Simulation summary

- rhombohedral RhYSr3O6 (#167), neutral vacancy on the O sublattice, oxygen chemical potential at its upper limit: r²SCAN defect formation energy 4.70 eV
- CdI2-type rhodium ditelluride, neutral vacancy on the Rh sublattice, rhodium chemical potential at its upper limit: r2SCAN+rVV10 defect formation energy 2.28 eV
- Mn2(PO4)Cl (Pna21), neutral P vacancy, P-rich: r2SCAN+U defect formation energy 10.87 eV
- SnGe7 (P-4m2), neutral Ge vacancy (site 3 of 4), 32-atom cell, Ge-rich: r²SCAN (remark: doubtful) defect formation energy 2.61 eV
- monoclinic ordered NiGe0.75Si0.25 (#11), neutral vacancy on the Si sublattice, silicon chemical potential at its upper limit: r²SCAN defect formation energy 1.91 eV
- rhombohedral Zn5CdS3Se3 (#146), neutral vacancy on the S sublattice (site 2 of 3), 24-atom host supercell, chemical potentials taken from the elemental phases: HSE06 defect formation energy 3.89 eV
- rhombohedral Ga5In2PAs6 (#160), neutral vacancy on the In sublattice (site 2 of 2), 42-atom host supercell, chemical potentials taken from the elemental phases: r²SCAN (remark: doubtful) defect formation energy 2.86 eV
- orthorhombic V2MgO5 (#63), neutral vacancy on the O sublattice, Wyckoff site 8f, x = 0, y = 0.04, z = 0.63, O-rich chemical potential: r2SCAN+U defect formation energy 3.88 eV
- triclinic Cu2Zr2P3 (#2), neutral antisite P on the Cu sublattice (4-fold site), 28-atom host supercell, chemical potentials taken from the elemental phases: PBEsol defect formation energy 1.67 eV
- Cu2UO2(PO4)2 (C2/m), neutral P vacancy, P-rich: r²SCAN defect formation energy 12.29 eV
- rhombohedral Al2Sr4Sb2Se3 (#166), neutral vacancy on the Se sublattice, selenium chemical potential at its upper limit: r²SCAN defect formation energy 5.16 eV
- BiSb3SeTe5, neutral Sb vacancy (site 3 of 3) in a sheet, 20-atom cell, from the pure elements: PBEsol defect formation energy 1.55 eV